At the Boltzmann equation in PET-MAD, on a structure that the potential relaxed and DFT didn't level, sodium cuprate(III) (space group C2/m) (temperature: 300) shows an average lattice thermal conductivity at room temperature from the Boltzmann transport equation with a machine-learned potential of 16.93 W m⁻¹ K⁻¹, a largest eigenvalue of the κl tensor at room temperature (MLIP + BTE) of 35.33 W m⁻¹ K⁻¹, a κL along the lowest-κ direction at room temperature (MLIP, BTE) of 5.75 W m⁻¹ K⁻¹, a κph anisotropy ratio (max/min, 300 K, MLFF + BTE) of 6.15, an isotopically pure mean κL at room temperature (MLIP, BTE) of 17.06 W m⁻¹ K⁻¹ and a mode-averaged relative phonon linewidth ⟨Γ/ω⟩ (MLFF + BTE, 300 K) of 2.05 %.

According to Boltzmann equation in PET-MAD, on a structure that the potential relaxed and DFT didn't, TiPt2O6 (space group P4_2/mnm) (temperature: 300) has an average lattice thermal conductivity at room temperature from the Boltzmann transport equation with a machine-learned potential of 29.94 W m⁻¹ K⁻¹, a largest eigenvalue of the κl tensor at room temperature (MLIP + BTE) of 34.08 W m⁻¹ K⁻¹, a κL along the lowest-κ direction at room temperature (MLIP, BTE) of 27.87 W m⁻¹ K⁻¹, a κph anisotropy ratio (max/min, 300 K, MLFF + BTE) of 1.22, an isotopically pure mean κL at room temperature (MLIP, BTE) of 30.22 W m⁻¹ K⁻¹ and a mode-averaged relative phonon linewidth ⟨Γ/ω⟩ (MLFF + BTE, 300 K) of 0.76 %.

According to Boltzmann equation in PET-MAD, on a structure that the potential relaxed and DFT didn't, AlZnAsSe (space group R3m) (temperature: 300, grain: 20) has an average lattice thermal conductivity at room temperature from the Boltzmann transport equation with a machine-learned potential of 18.52 W m⁻¹ K⁻¹, a largest eigenvalue of the κl tensor at room temperature (MLIP + BTE) of 19.26 W m⁻¹ K⁻¹, a κL along the lowest-κ direction at room temperature (MLIP, BTE) of 17.04 W m⁻¹ K⁻¹, a κph anisotropy ratio (max/min, 300 K, MLFF + BTE) of 1.13, an isotopically pure mean κL at room temperature (MLIP, BTE) of 19.26 W m⁻¹ K⁻¹ and a mode-averaged relative phonon linewidth ⟨Γ/ω⟩ (MLFF + BTE, 300 K) of 0.72 %.

At the Boltzmann equation in PET-MAD, on a structure that the potential relaxed and DFT didn't level, CuAl2Si2As5 (space group C2) (temperature: 300) shows an average lattice thermal conductivity at room temperature from the Boltzmann transport equation with a machine-learned potential of 20.82 W m⁻¹ K⁻¹, a largest eigenvalue of the κl tensor at room temperature (MLIP + BTE) of 21.90 W m⁻¹ K⁻¹, a κL along the lowest-κ direction at room temperature (MLIP, BTE) of 19.50 W m⁻¹ K⁻¹, a κph anisotropy ratio (max/min, 300 K, MLFF + BTE) of 1.12, an isotopically pure mean κL at room temperature (MLIP, BTE) of 20.99 W m⁻¹ K⁻¹ and a mode-averaged relative phonon linewidth ⟨Γ/ω⟩ (MLFF + BTE, 300 K) of 0.59 %.